DFT results

Calculations on ordered Mg0.25Zn0.75S0.75Se0.25 (Amm2, No. 38) with SCAN yield a computed band gap of 2.44 eV. Calculations on Ti3Pt4 (I4/mmm, No. 139) (on the lattice of Ti3Cu4) with AM05 yield a computed band gap of 0.00 eV. With BLYP, we obtain for ScZrRuPt (F-43m) (-1% biaxial strain in the (001) plane) a computed band gap of 0.00 eV. With HSE06, we obtain for CeCd(PO4)2 (I-4m2, No. 119) a computed band gap of 3.07 eV. Calculations on a (010) slab of NdO2 (neodymium dioxide) (C2/m, No. 12) (4.0 Å film) with r²SCAN yield a computed band gap of 1.70 eV. With r2SCAN+rVV10, we obtain for FrRbS2 (Imm2, No. 44) a computed band gap of 1.78 eV. With r²SCAN, we obtain for Be2HfF8 (P-4n2, No. 118) a computed band gap of 7.62 eV. With PBEsol, we obtain for BeHg3S2Te2 (R3m, No. 160) a computed band gap of 0.00 eV. Calculations on Na4WO5 (C2/c, No. 15) with r²SCAN yield a computed band gap of 2.93 eV. With r²SCAN, we obtain for TiNi5 (Cmmm, No. 65) a computed band gap of 0.00 eV. Calculations on CaGa2O4 (calcium gallate) (Cmcm, No. 63) (on the lattice of CaIn2O4) with r²SCAN yield a computed band gap of 1.98 eV. Calculations on PtTiO4 (I41md, No. 109) with r²SCAN yield a computed band gap of 1.03 eV. With HSE06, we obtain for Zr3N4 (R-3m) a computed band gap of 1.92 eV. In the lab, Zr3N4 (phase not stated) shows a band gap of 2.2 eV (approximate value). Calculations on TiWFe4Al2 (I41/amd, No. 141) with r²SCAN yield a computed band gap of 0.44 eV. With LDA, we obtain for TaTiZnGa (I-4m2, No. 119) a computed band gap of 0.00 eV. Calculations on CaNbO2N (calcium niobium oxynitride) (Pmc21, No. 26) with r²SCAN yield a computed band gap of 2.05 eV. Experimentally, CaNbO2N (Pnma) has an optical gap of 1.9 eV (powder, diffuse reflectance onset).